HSE06 run on wurtzite AlN, Ge_Al-N_i pair (remark: the host may rearrange around Ge_Al–N_i(-4); Ge_Al–N_i(-4) may not be converged) finished: complex binding energy (isolated defects minus complex) for E_F at the CBM = 0.54 eV
r2SCAN run on wadeite (K2ZrSi3O9) finished: G-modulus = 41.1 GPa, Young's modulus = 103 GPa, Poisson coefficient = 0.25, crystallographic density D_x = 3.10 g/cc, bulk modulus −V(∂P/∂V) = 67.2 GPa, elastic anisotropy (universal index) = 0.32; vs observed: density 3.15 g/cm³ (wadeite)
r2SCAN run on ordered Sr0.6Ca0.4O [Immm, No. 71] finished: magnetic moment per atom = 0.0 μB per atom
r2SCAN+rVV10 with HSE06 band edges run on tungsten trioxide (001) [P4/nmm]/Ba4Sb2O(001) [I4/mmm] finished: valence band offset of the film with respect to the substrate = -2.67 eV, conduction band offset of the film with respect to the substrate = -1.96 eV
r2SCAN shifted to the HSE06 gap run on NaBa3SbO6 [R-3c, No. 167] finished: long-wavelength refractive index = 1.88, optical dielectric constant = 3.52, refractive index n (λ = 589 nm) = 1.91, birefringence in the long-wavelength limit = 0.010, refractive-index anisotropy at 589 nm = 0.011, Abbe number V_d = 39
r2SCAN+rVV10 run on Pt5Se4(001) [P21/c] on top of Ca4As2O(001) [I4/mmm] finished: closest atomic contact across the interface = 2.63 Å, dipole-induced potential shift at the interface = 2.04 eV
r2SCAN run on Pu3Pb [Pm-3m, No. 221] finished: electronic DOS at the Fermi energy = 2.31 per eV per atom
PBEsol run on Ti2In3 [P4/m, No. 83] finished: elastic stiffness coefficient c33 = 148.5 GPa, elastic stiffness coefficient c44 = 72.48 GPa, Poisson's ratio (Voigt–Reuss–Hill average) = 0.265, longitudinal acoustic velocity (polycrystalline average) = 4.757 km/s, shear sound speed (polycrystalline) = 2.692 km/s, θ_D from elastic constants = 332.6 K
r2SCAN run on Ta2Al3 [P4/m, No. 83] finished: electron-phonon resistivity at 300 K = 25 micro-ohm cm
r2SCAN+rVV10 run on Cs2LaGdS4 [P-3m1] finished: valence-band separation E_v1 − E_v2 within the VBM spin channel = 0.00 eV
PET-OMat-S (machine-learned potential) run on Cu7Al [Fm-3m, No. 225], in the unit cell of Rh7Al finished: lowest zone-centre optic mode frequency (negative when imaginary) = 78.66 cm⁻¹
r2SCAN with spin–orbit coupling run on Cu4HfS4 [I-42m, No. 121], CB electrons finished: Seebeck coefficient (1e+18 cm⁻³ doping, 900 K) = -671 μV/K, Seebeck coefficient (1e+19 cm⁻³ doping, 900 K) = -474 μV/K, Seebeck coefficient (1e+20 cm⁻³ doping, 900 K) = -281 μV/K, Seebeck coefficient (1e+21 cm⁻³ doping, 900 K) = -125 μV/K
r2SCAN+U run on Sr3LaNi2O8 [Amm2, No. 38] finished: formation energy = -2.4 eV atom⁻¹
r2SCAN run on Li4PaS4 [C2/m, No. 12] finished: energy above hull (E_hull) = 2 meV per atom, atomization energy per atom = 4.37 eV atom⁻¹, crystallographic density D_x = 3.16 g/cc, formation energy E_f calculated with spin–orbit coupling (SOC) = -1.646 eV atom⁻¹
r2SCAN+rVV10 run on SnIn2Te4 [R-3m] finished: formation energy = -0.3 eV atom⁻¹
DD-RSH-CAM run on normal spinel Mg2TiO4 [Fd-3m], interstitial Ti (remark: further charges may be stable) finished: ε(+4/+2) − E_v = 4.07 eV, E_c − ε(+4/+2) = 4.23 eV, ε(+2/-1) − E_v = 5.40 eV, E_c − ε(+2/-1) = 2.90 eV